First-principles data

compound	symmetry	functional	result
AlRu₃W₄	Pmmm	PBEsol	unit cell volume 118.5 Å³; number of formula units Z 1
CaMnO₈Se₂	C2/m	r2SCAN+rVV10	unit cell volume (Z = 2) 329.4 Å³; volume per atom 13.73 Å³
AlSi₂Sr	P3̄m1	SevenNet-l3i5 (machine-learned potential)	unit cell volume (8 atoms) 184.4 Å³; volume per atom 23.05 Å³
H₄In₃O₄Tl	P1	MACE-MPA-0+D3(BJ) (machine-learned potential)	unit cell volume 199.8 Å³; number of formula units Z 1
C₅GeSi₅Sn	Cm	PBEsol	unit cell volume 303.5 Å³; number of formula units Z 2; volume per atom 12.65 Å³
TiO2	P3221	PET-OMAD-S (machine-learned potential)	unit cell volume (Z = 3) 176.4 Å³
AlSr	Pm3̄m	r2SCAN+D3(BJ)+SOC	unit cell volume 60.19 Å³; number of formula units Z 1
Ir₄SbSn₃Ta₄	P4̄3m	r2SCAN	unit cell volume 237.8 Å³; number of formula units Z 1
Ag₂Cu₂Ni₇Pd	P1	MACE-MPA-0 (machine-learned potential)	unit cell volume 151.6 Å³; number of atoms in the cell 12
FeGeNb	P6̄2m	r2SCAN	unit cell volume 131.8 Å³; number of formula units Z 3
Ca₃Cl₄S₂Sr	Pm	rVV10	unit cell volume (10 atoms) 266.5 Å³
AgTe₅	Cmcm	r2SCAN+rVV10	unit cell volume 704.9 Å³; number of formula units Z 4
Li2BiSbO4	Pmma	PBE	unit cell volume (Z = 2) 219.5 Å³
alpha-Sn	-	PBE	unit cell volume 294.7 Å³; number of atoms in the cell 8; volume per atom 36.84 Å³
Al₃Cu₂Pt₃	P4mm	r2SCAN	unit cell volume (Z = 1) 114.2 Å³
Au₂Br₃Cs₂I₃	Fmm2	PBE	unit cell volume 1644 Å³; number of atoms in the cell 40
ScTi₂Zr₃	P6̄2m	r2SCAN	unit cell volume 130.7 Å³; number of formula units Z 1
Cs₃PS₃	R3m	r2SCAN+D4	unit cell volume (hexagonal axes) 706.0 Å³; number of atoms in the cell 21
Bi4S3Te3	Cm	LDA	unit cell volume 570.0 Å³; number of formula units Z 2
Al₂B₂BaO₇	R32	SevenNet-0+D3(BJ) (machine-learned potential)	unit cell volume (hexagonal axes, Z = 3) 543.9 Å³
Ni6VO8	Fm-3m	r2SCAN+U	unit cell volume 583.2 Å³; number of atoms in the cell 60; volume per atom 9.720 Å³
2H-Ge	-	PBE	unit cell volume 96.55 Å³; number of atoms in the cell 4; volume per atom 24.14 Å³
ordered Sn₀.₆₂₅Ge₀.₃₇₅	P4̄3m	PBE	unit cell volume 255.4 Å³; number of atoms in the cell 8
HgNa₂Pt	Fm3̄m	r2SCAN	unit cell volume 325.6 Å³; number of formula units Z 4; volume per atom 20.35 Å³